Computed values

With SevenNet-l3i5 (machine-learned potential), we obtain for SrTaO₃ (space group I4/mcm, #140) a conventional cell volume of 267.2 Å³ and a number of formula units Z of 4.

With r2SCAN+SOC, we obtain for In2ZrF6 (space group C2/m) a conventional cell volume (18 atoms) of 348.2 Å³.

With r²SCAN, we obtain for Li₂PtGa (space group F-43m, #216) a conventional cell volume of 219.4 Å³ and a number of formula units Z of 4.

Calculations on RbAsCl₄ (space group C2, #5) with GGA-PBEsol yield a conventional cell volume (12 atoms) of 382.7 Å³ and a volume per atom of 31.89 Å³.

Calculations on Ir₆Rh₆Ti₃Al (space group Fmm2, #42) with GGA-PBEsol yield a conventional cell volume of 886.6 Å³ and a number of atoms in the cell of 64.

Calculations on AlAg (space group R-3m, #166) with PET-OMAD-S (machine-learned potential) yield a conventional cell volume (hexagonal axes) of 96.68 Å³, a number of formula units Z of 3 and a volume per atom of 16.11 Å³.

Calculations on PBrCl₄ (space group P-43m, #215) with rev-vdW-DF2 yield a conventional cell volume (Z = 1) of 192.7 Å³.

Calculations on NiFe (space group Pm-3m, #221) with PET-OMat-S (machine-learned potential) yield a conventional cell volume of 22.89 Å³ and a number of atoms in the cell of 2.

Calculations on Na₂AuCuTe₂ (space group P-6m2, #187) with MACE-MPA-0 (machine-learned potential) yield a conventional cell volume of 161.5 Å³, a number of formula units Z of 1 and a volume per atom of 26.92 Å³.

Calculations on Lu₂Ag₂Sn (space group P4/mbm, #127) with r²SCAN yield a conventional cell volume (10 atoms) of 224.2 Å³.

Calculations on CuAu-type InGaP₂ with GGA-PBEsol yield a conventional cell volume of 90.50 Å³ and a number of formula units Z of 1.

Calculations on Hf6NiSi2 (space group P-62m) with r²SCAN yield a conventional cell volume of 166.7 Å³, a number of atoms in the cell of 9 and a volume per atom of 18.52 Å³.

Calculations on Ag4PbBi (space group F-43m) with WC yield a conventional cell volume of 503.0 Å³ and a number of atoms in the cell of 24.

Calculations on Cs2Fe(SO4)F2 (space group P21/m) with r2SCAN+U yield a conventional cell volume of 369.4 Å³, a number of formula units Z of 2 and a volume per atom of 18.47 Å³.

Calculations on ordered Cd₀.₇₅Zn₀.₂₅Se (space group P2₁, #4) with PET-OMAD-S+D3(BJ) (machine-learned potential) yield a conventional cell volume (16 atoms) of 411.5 Å³.

Calculations on GaAlP₂ (space group P-4m2, #115) with r²SCAN yield a conventional cell volume of 81.68 Å³ and a number of formula units Z of 1.